Simulation summary

r²SCAN run on monoclinic LuFrF4 in C2/c finished: average partial charge on francium by Bader partitioning = 0.95 e, average partial charge on lutetium by Bader partitioning = 2.33 e, average partial charge on fluorine by Bader partitioning = -0.82 e
r²SCAN run on orthorhombic GeP3 in Pmm2 finished: average partial charge on germanium by Bader partitioning = 0.61 e, average partial charge on phosphorus by Bader partitioning = -0.20 e
r²SCAN run on Ba3Pt2Au3 in Cmcm finished: average partial charge on barium by Bader partitioning = 1.35 e, average partial charge on platinum by Bader partitioning = -0.94 e, average partial charge on gold by Bader partitioning = -0.73 e
r2SCAN+U run on triclinic Ni2MgCuBa2F14 in P-1 finished: average partial charge on barium by Bader partitioning = 1.77 e, average partial charge on copper by Bader partitioning = 1.70 e, average partial charge on magnesium by Bader partitioning = 1.81 e, average partial charge on nickel by Bader partitioning = 1.64 e, average partial charge on fluorine by Bader partitioning = -0.74 e
r2SCAN+rVV10 run on tetragonal BeCu2SiTe4 in I-42m finished: average partial charge on copper by Bader partitioning = 0.18 e, average partial charge on beryllium by Bader partitioning = 1.53 e, average partial charge on silicon by Bader partitioning = 0.77 e, average partial charge on tellurium by Bader partitioning = -0.67 e
r²SCAN run on monoclinic AuPd3Ca6 in P2_1/m finished: average partial charge on calcium by Bader partitioning = 1.28 e, average partial charge on palladium by Bader partitioning = -1.95 e, average partial charge on gold by Bader partitioning = -1.84 e
r2SCAN+rVV10 run on hexagonal RaK3Br4 in P6_3/mmc finished: average partial charge on potassium by Bader partitioning = 0.83 e, average partial charge on radium by Bader partitioning = 1.01 e, average partial charge on bromine by Bader partitioning = -0.86 e
r²SCAN run on Ca2PdP3 in Fmmm finished: average partial charge on calcium by Bader partitioning = 1.44 e, average partial charge on palladium by Bader partitioning = -0.63 e, average partial charge on phosphorus by Bader partitioning = -0.75 e